Simulation summary

At the PET-MAD, harmonic, on a structure that the potential relaxed and DFT didn't level, Rh4SnB2 (space group I4/mcm, tetragonal) (element: Sn) shows a root-mean-square displacement of Sn along one axis at 298 K by a learned potential of 0.071 Å.